Simulation summary

Cs2NaSbBr6 (Fm-3m, no. 225) by r2SCAN → cell volume (40 atoms) 1471 Å³
LiLa3NI3 (P-31m, no. 162) by r²SCAN+rVV10 → unit cell volume (16 atoms) 461.0 Å³
ordered In0.5Ga0.5O (P6_3/mmc, no. 194) by PBEsol → cell volume 101.5 Å³, number of atoms in the cell 8
Cu2CaGeTe4 (I-4, no. 82) by r2SCAN → unit cell volume (16 atoms) 492.4 Å³, volume per atom 30.77 Å³
LaCoSn (P4/nmm, no. 129) by r2SCAN → cell volume 149.1 Å³, number of formula units Z 2
Ni4Si (Cmmm, no. 65) by PET-OMat-S (machine-learned potential) → volume of the unit cell 117.4 Å³, number of atoms in the cell 10, volume per atom 11.74 Å³
SrMoO3 (P2_1/m, no. 11) by r²SCAN+U → unit cell volume 256.8 Å³, number of atoms in the cell 20, volume per atom 12.84 Å³
Ag2CuSn (Pmn2_1, no. 31) by PBEsol → unit cell volume (Z = 2) 134.3 Å³
Nb3CN2 (Immm, no. 71) by MACE-MPA-0 (machine-learned potential) → unit cell volume 134.4 Å³, number of formula units Z 2
Cu2ZnICl3 (Cm, no. 8) by LDA → unit cell volume (Z = 2) 313.6 Å³
TaCo3 (Pmmn) by r2SCAN → volume of the conventional unit cell (Z = 2) 97.83 Å³, volume per atom 12.23 Å³
HfFe2 (Fd-3m, no. 227) by PBEsol → volume of the conventional unit cell 324.8 Å³, number of formula units Z 8
Ba3Zn3SbAs2H3 (R3, no. 146) by TM (remark: doubtful: the cell isn't fully relaxed) → cell volume (hexagonal axes) 749.1 Å³, number of formula units Z 3, volume per atom 20.81 Å³
Mo2PdSi3 (Amm2, no. 38) by HSE06 → volume of the conventional unit cell (Z = 2) 166.6 Å³
CaAu2GeS2Se2 (P2_12_12, no. 18) by PBEsol → cell volume V 380.0 Å³, number of atoms in the cell 16
ScCl3 (R-3, no. 148) by vdW-DF3-opt2 → cell volume (hexagonal axes) 604.1 Å³, number of atoms in the cell 24
Cu3Au-type TiPt3 by optB86b-vdW → unit-cell volume 60.53 Å³, number of atoms in the cell 4, volume per atom 15.13 Å³
Cs2NaSbF6 (Fm-3m, no. 225) by r²SCAN+rVV10 → unit cell volume (40 atoms) 728.4 Å³
In3Se (R-3m) by r²SCAN+rVV10 → cell volume (hexagonal axes, Z = 3) 313.6 Å³
Mn2Rh3Ge (I4/mmm) by r²SCAN+rVV10 → unit cell volume (Z = 4) 327.8 Å³, volume per atom 13.66 Å³
RuNi2Al3 (P4/mmm, no. 123) by MS-PBEl → cell volume V 74.57 Å³, number of formula units Z 1
RbGdS2 (R-3m, no. 166) by PBEsol → cell volume (hexagonal axes) 324.2 Å³, number of atoms in the cell 12, volume per atom 27.02 Å³
Zr6In2N (Fm-3m) by r2SCAN → volume of the unit cell 730.4 Å³, number of atoms in the cell 36, volume per atom 20.29 Å³
C6H9BF3NO (P2_1/c, no. 14) by rVV10 → cell volume (84 atoms) 747.1 Å³